DFT results

C28H14Cl2N4 (P-1), +2.25% biaxial strain in the (001) plane, other dimensions held; r²SCAN+D3(BJ); mean distance to the closest neighbouring atom 1.201 angstrom; shortest N nearest-neighbour distance 1.170 angstrom; d$_{max}$ from N to its first coordination shell 1.322 angstrom
V$_{17}$ZrB$_{36}$ (P6/mmm, #191); r²SCAN; crystallographic density D$_x$ 5.24 g cm⁻³; energy relative to competing phases 20 meV/atom